[DFT (r2SCAN)] Ca3Hf2TiAs6 in C2/m: minimum Ti–As interatomic distance = 2.66 Å, minimum Hf–As interatomic distance = 2.72 Å, minimum Ca–As interatomic distance = 2.92 Å